Compound; Symmetry; Method; Remark; Result
Cd₄BeTe₅; I4̄, no. 82; r2SCAN+rVV10; -; unit cell volume (Z = 2) 633.2 Å³
GaAl₂BN₄; Cm, no. 8; PET-OMat-S (machine-learned potential); -; "cell volume (16 atoms) 155.0 Å³; volume per atom 9.688 Å³"
MnTe; P63/mmc; PBE; not the ground state; "unit-cell volume 92.40 Å³; number of formula units Z 2"
NbPt₄S₄Se₆; P3m1, no. 156; r2SCAN+D3(BJ); -; volume of the conventional unit cell (Z = 1) 308.8 Å³
Ti₃O₄; I4₁/a, no. 88; r2SCAN+U; -; unit-cell volume (28 atoms) 331.2 Å³
TiV₄Si₃; I4/mcm, no. 140; r2SCAN; -; "unit-cell volume 427.5 Å³; number of atoms in the cell 32"
Ti₂IrN; R3̄m, no. 166; r2SCAN+SOC; -; "volume of the unit cell (hexagonal axes) 148.0 Å³; number of formula units Z 3"
BaS₂; Cmcm, no. 63; PET-OMat-S (machine-learned potential); -; "volume of the unit cell 403.9 Å³; number of atoms in the cell 12"
In₂SnSe; I4̄2d, no. 122; PBEsol; -; "conventional cell volume 521.2 Å³; number of formula units Z 4; volume per atom 32.58 Å³"
SrBi; Fm-3m; r2SCAN; -; "volume of the conventional unit cell 321.9 Å³; number of atoms in the cell 8; volume per atom 40.24 Å³"
NaLaLi₂Cl₆; R3, no. 146; PBEsol; -; unit-cell volume (hexagonal axes, Z = 3) 696.4 Å³
HfZrMoAu; P4mm, no. 99; r2SCAN; -; "unit-cell volume 75.84 Å³; number of atoms in the cell 4; volume per atom 18.96 Å³"
Tl₂GeF₆; R3, no. 146; r2SCAN; -; "unit cell volume (hexagonal axes) 526.2 Å³; number of formula units Z 3; volume per atom 19.49 Å³"
TiNbCu6; P4/mmm; SevenNet-0 (machine-learned potential); -; unit cell volume (8 atoms) 106.8 Å³
Cs3AlO3; C2/m; r2SCAN; -; "unit-cell volume 638.7 Å³; number of formula units Z 4"
NbMo8; I4/mmm; r2SCAN+D3(BJ); -; "unit cell volume (18 atoms) 281.9 Å³; volume per atom 15.66 Å³"